Formula & Space group & Method & Remark & Result \\
\hline
Co2Ge2LaZr & P-3m1 & DFT (PBEsol) & - & conventional cell volume (Z = 1) 107.0 Å³ \\
zinc iodide & P-3m1 & DFT (LDA) & - & conventional cell volume (Z = 1) 85.31 Å³ \\
TaCoNiAl & F-43m & MS2 & doubtful: a missing or small moment may come from starting with too little spin, or none & conventional cell volume (16 atoms) 205.3 Å³ \\
Al3GaP3Sb & P3m1 & DFT (r2SCAN) & - & conventional cell volume 180.1 Å³; number of atoms in the cell 8; volume per atom 22.51 Å³ \\
CsCl-type GaRu & - & DFT (PBE) & - & conventional cell volume 27.76 Å³; number of atoms in the cell 2 \\
NbO4Ta & C2/m & DFT (r2SCAN) & - & conventional cell volume (24 atoms) 277.9 Å³ \\
calcium chloride & Fm-3m & PW91 & - & conventional cell volume 305.2 Å³; number of atoms in the cell 12 \\
KClF2 & P4/mmm & hybrid DFT (HSE06) & - & conventional cell volume 81.76 Å³; number of atoms in the cell 4 \\
Al3NbTi2 & Cmmm & hybrid DFT (HSE06) & - & conventional cell volume (Z = 2) 193.7 Å³ \\
GdCo2In & Pmma & DFT (r2SCAN) & - & conventional cell volume 147.4 Å³; number of formula units Z 2 \\
BiHfTa2 & P4/nmm & r²SCAN+rVV10 & - & conventional cell volume 177.1 Å³; number of atoms in the cell 8 \\
GeIr4Si & P4/mmm & DFT (PBEsol) & - & conventional cell volume (6 atoms) 90.63 Å³ \\
NbS4Tl3 & I-43m & r²SCAN+rVV10 & - & conventional cell volume (Z = 2) 445.6 Å³; volume per atom 27.85 Å³ \\
AlIn2P3 & I-4m2 & GFN1-xTB (tight binding) & - & conventional cell volume 294.7 Å³; number of formula units Z 2 \\
La2MgHfO6 & P21/c & DFT (r2SCAN) & - & conventional cell volume (20 atoms) 263.0 Å³ \\
Y3Au2Ge4 & C2/m & PET-OMat-S (machine-learned potential) & - & conventional cell volume 389.1 Å³; number of formula units Z 2 \\